DFT results

DFT (PBEsol) run on NbPt3Al2 (P4/mmm, No. 123), (1 1 0) slab, film 8.0 angstroms in thickness finished: near-Fermi-level density of states (DOS, window half-width ≈ 0.2 eV) = 0.599 states/eV per atom
LAK run on La2GaTe (R-3m, No. 166) finished: near-Fermi-level density of states (DOS, window half-width ≈ 0.2 eV) = 0.542 states/eV per atom, average v_F = 4.130 10⁵ m/s
TM run on Be2Ge2BiSb3 (C2, No. 5) finished: near-Fermi-level density of states (DOS, window half-width ≈ 0.2 eV) = 0.025 states/eV per atom
HISS run on Rh2IrSb (I4/mmm, No. 139), constrained to the Rh2CoSb lattice finished: near-Fermi-level density of states (DOS, window half-width ≈ 0.2 eV) = 0.761 states/eV per atom, average v_F = 3.253 10⁵ m/s
HISS run on W3Co2Al3 (P-62m, No. 189), biaxially strained by -2.4% in the (11-20) plane finished: near-Fermi-level density of states (DOS, window half-width ≈ 0.2 eV) = 0.386 states/eV per atom, energy difference ΔE with respect to the unstrained lattice = 15.27 meV atom⁻¹, avg. in-plane stress (+ = tension) = -6.970 GPa
OFR2 run on beta-diniobium carbide (P-31m, No. 162), at 9 gigapascals finished: near-Fermi-level density of states (DOS, window half-width ≈ 0.2 eV) = 0.422 states/eV per atom
DFT (PBEsol) run on CrB-type YGe, (1 1 0) slab, film 3.9 angstroms in thickness finished: near-Fermi-level density of states (DOS, window half-width ≈ 0.2 eV) = 1.159 states/eV per atom
HISS run on Zr2VC3 (I4/mmm), on the lattice of Zr2TiC3 finished: near-Fermi-level density of states (DOS, window half-width ≈ 0.2 eV) = 0.277 states/eV per atom
HSE06 hybrid DFT run on body-centered cubic sodium finished: near-Fermi-level density of states (DOS, window half-width ≈ 0.2 eV) = 0.406 states/eV per atom, average v_F = 12.20 10⁵ m/s
rev-vdW-DF2 run on Sn2TiSe6 (C2/m, No. 12) finished: near-Fermi-level density of states (DOS, window half-width ≈ 0.2 eV) = 0.348 states/eV per atom
HSE06 hybrid DFT run on indium (P4132, No. 213), (0 0 1) slab, film 8.1 angstroms in thickness (remark: doubtful) finished: near-Fermi-level density of states (DOS, window half-width ≈ 0.2 eV) = 0.370 states/eV per atom
r2SCAN meta-GGA run on YbAu3B2 (P6/mmm), on the lattice of YbRh3B2 (remark: doubtful: two programs disagree under PBEsol) finished: near-Fermi-level density of states (DOS, window half-width ≈ 0.2 eV) = 0.335 states/eV per atom
rSCAN run on HgYAuGa (F-43m, No. 216) finished: near-Fermi-level density of states (DOS, window half-width ≈ 0.2 eV) = 0.368 states/eV per atom
DFT-LDA run on gallane (Immm, No. 71), constrained to the AlH3 lattice finished: near-Fermi-level density of states (DOS, window half-width ≈ 0.2 eV) = 0.144 states/eV per atom
optB88-vdW run on TaNb2V2N5 (P3m1, No. 156) finished: near-Fermi-level density of states (DOS, window half-width ≈ 0.2 eV) = 0.146 states/eV per atom
TM run on Sn3Ge2 (Cm, No. 8), +2.4% shear deformation between [100] and [010] finished: near-Fermi-level density of states (DOS, window half-width ≈ 0.2 eV) = 0.433 states/eV per atom